DFT results

formula & space group & method & remark & result \\
\hline
scandium indium nitride (Sc$_4$In$_3$N$_7$) & R3m & GGA-PBEsol & - & volume of the unit cell (hexagonal axes) 493.2 Å³; number of atoms in the cell 42 \\
Pb$_2$ZnGe$_2$O$_7$ & P$\bar{4}$2$_1$m & GGA-PBEsol & - & unit cell volume 364.3 Å³; number of formula units Z 2 \\
Rh-Zn-Al compound Rh$_2$ZnAl & P4/mmm & BEEF-vdW & - & conventional cell volume (4 atoms) 55.20 Å³ \\
GaSH & Amm2 & r2SCAN+D3(BJ) & - & volume of the unit cell (6 atoms) 113.3 Å³ \\
L12 Pt$_3$Ga & Pm$\bar{3}$m & GGA-PBEsol & - & unit-cell volume 58.83 Å³; number of atoms in the cell 4 \\
AlSiS & R-3m & r2SCAN+D4 & - & volume of the unit cell (hexagonal axes) 386.1 Å³; number of formula units Z 6; volume per atom 21.45 Å³ \\
Sc-Hf-Ir compound Sc$_2$HfIr$_2$ & P$\bar{3}$m1 & DFT-LDA & - & cell volume (5 atoms) 93.67 Å³; volume per atom 18.73 Å³ \\
RbKSnSi$_3$As$_6$ & C2/c & r²SCAN & - & cell volume 2615 Å³; number of atoms in the cell 96 \\
SiGe & Imm2 & GGA-PBEsol & - & volume of the unit cell 179.9 Å³; number of atoms in the cell 8 \\
Ce$_2$CdN$_2$Te$_2$ & P4$_2$/nmc & r²SCAN & - & cell volume 330.3 Å³; number of formula units Z 2 \\
CsAlSi & P-6m2 & PET-OMAD-S (machine-learned potential) & - & cell volume V 95.09 Å³; number of formula units Z 1 \\
NaNCO & Cmcm & r2SCAN+D4 & - & volume of the unit cell (16 atoms) 223.7 Å³; volume per atom 13.98 Å³ \\
Ag2Al3 & P-3m1 & GGA-PBEsol & - & volume of the unit cell 87.32 Å³; number of atoms in the cell 5 \\
scandium tantalum cobalt silicide (ScTaCoSi$_2$) & C2/m & GGA-PBEsol & - & cell volume 289.8 Å³; number of atoms in the cell 20; volume per atom 14.49 Å³ \\
hexagonal lutetium sesquioxide & - & GGA-PBE & - & volume of the unit cell 63.41 Å³; number of atoms in the cell 5; volume per atom 12.68 Å³ \\
α-LiFeO2-type lithium indate & - & RPBE & - & cell volume (16 atoms) 190.7 Å³ \\
2-manganese tetraphosphide & - & RPBE & - & unit cell volume 149.2 Å³; number of formula units Z 2 \\
magnesium mercury phosphide (Mg$_2$HgP$_2$) & P3m1 & PET-OMAD-S (machine-learned potential) & - & cell volume 97.64 Å³; number of formula units Z 1 \\
gallium monosulfide & P$\bar{6}$m2 & revPBE+D3 & - & conventional cell volume (8 atoms) 176.2 Å³; volume per atom 22.03 Å³ \\
Co-Ag-Au compound CoAgAu$_5$ & R3m & GGA-PBEsol & - & volume of the unit cell (hexagonal axes, 21 atoms) 339.2 Å³; volume per atom 16.15 Å³ \\
Sn2Te & Cmcm & GGA-PBEsol & - & unit-cell volume 327.3 Å³; number of formula units Z 4 \\
tantalum palladium sulfide (Ta$_2$PdS$_5$) & Cmcm & r2SCAN+rVV10 & - & cell volume V 660.2 Å³; number of atoms in the cell 32 \\
HfAuZn2 & F-43m & MACE-MPA-0 (machine-learned potential) & - & unit-cell volume (Z = 4) 271.6 Å³ \\
LaPdBi2 & P4/nmm & r²SCAN & - & cell volume 221.1 Å³; number of atoms in the cell 8 \\
MgZnGe$_2$As$_4$ & I$\bar{4}$ & r²SCAN & - & unit cell volume (16 atoms) 377.8 Å³ \\
ferric fluoride & Im$\bar{3}$ & PBE+U & - & cell volume V (Z = 8) 460.5 Å³ \\
Ba$_6$AuScHf$_2$Ti$_2$O$_{18}$ & Immm & r²SCAN & - & unit-cell volume 821.4 Å³; number of formula units Z 2 \\
scandium hafnium boride (ScHfB$_3$) & Cmcm & r²SCAN & - & unit cell volume (20 atoms) 223.8 Å³ \\
tin silicide (Sn$_3$Si$_5$) & I$\bar{4}$2m & GFN1-xTB (tight binding) & - & cell volume V 290.1 Å³; number of formula units Z 2 \\
Zr-Pd-Zn compound Zr$_2$PdZn & P4/mmm & r²SCAN & - & unit cell volume 74.04 Å³; number of atoms in the cell 4 \\
Na$_2$MgGeTe$_4$ & I$\bar{4}$2m & PET-OMAD-S (machine-learned potential) & - & cell volume (16 atoms) 455.6 Å³ \\
strontium silver chromium oxide (Sr$_2$AgCrO$_4$) & P4/mmm & GGA-PBEsol & not the ground state & unit cell volume (8 atoms) 112.3 Å³ \\